hexagonal HfCoGe (space group P-62c, no. 190) | HSE06 | density of electronic states g(E) within roughly 0.4 eV on either side of the Fermi level: 0.277 states/eV per atom
rhombohedral Na2Hf(OH)6 (space group R-3, no. 148) | r²SCAN+rVV10 | calculated direct gap E_g^dir: 5.34 eV | calculated fundamental gap including spin–orbit effects: 5.31 eV
AlSiON glass (27.7 at.% Al, 14.9 at.% Si, 29.9 at.% O and 27.6 at.% N) | r²SCAN+rVV10 (remark: a learned potential made the glass) | k_min(300 K) in the Cahill-Pohl model: 1.5 W/(m K) | high-temperature k_min from the Cahill model: 2.1 W/(m K) | longitudinal sound velocity: 8.98 km s⁻¹ | transverse speed of sound: 5.02 km s⁻¹
tetragonal Ti2ZrCo3 (space group P4/mmm, no. 123) | vdW-DF-cx | density of electronic states g(E) within roughly 0.2 eV on either side of the Fermi level: 0.865 states/eV per atom
monoclinic NiAsTe4 (space group P2/m, no. 10) | r²SCAN+rVV10 | N(E_F): 0.58 per eV per atom
rhombohedral BaMgAu2 (space group R-3m, no. 166) | r²SCAN | D(E_F) with spin-orbit interaction: 0.52 per eV per atom
ZnCr2Te4 (space group Fd-3m), (110) surface, ending in half a plane of Te over Cr | r²SCAN+rVV10 | workfunction: 4.74 eV
orthorhombic ScAsS3 (space group Pnma, no. 62), Ge on the As site (GeAs), in the growth that favours it most | r²SCAN+rVV10 with HSE06 band edges (remark: further charges may be stable) | E_form at the VBM (q = +1): 0.81 eV | E_form at the VBM (q = 0): 1.23 eV | E_form at the VBM (q = -1): 1.50 eV
orthorhombic Sc2Pt4Si3 (space group Cmce, no. 64) | r²SCAN | interband ε_2 at 3 eV: 12 | interband ε_2 at 5 eV: 10
tetragonal Ba8As5Te (space group I-4, no. 82) | r²SCAN+rVV10 | C16: 1.3 GPa
monoclinic Cs3Nb2AsSe11 (space group Cc, no. 9) | HSEsol | formation enthalpy: -0.87 eV per atom
tetragonal MnPdP (space group P4/nmm, no. 129) | r²SCAN | bulk elastic modulus: 155 GPa
orthorhombic RhNbO4 (space group Cmmm, no. 65) | PBEsol+DMFT | largest long-lived d-shell local moment in the paramagnetic state: 0.046 μ_B | largest unscreened (instantaneous) d-shell local moment: 1.326 μ_B
trigonal Mg3IrZn8 (space group P3m1, no. 156), neutral Zn antisite on the Mg site (ZnMg) (next to 1 Ir, 3 Mg and 12 Zn), 36-atom cell | r²SCAN+SOC | density of electronic states g(E) within roughly 0.4 eV on either side of the Fermi level: 0.261 states/eV per atom
Gd2Si2O7 (space group C2/m) | PBEsol+SOC | largest atomic spin magnetic moment: 6.742 μ_B | maximum on-site orbital magnetic moment (absolute value): 0.015 μ_B
black dioptase (copper(II) metasilicate), (10-11)-oriented surface | r²SCAN+U+rVV10 | surface energy per unit area: 0.76 J m-2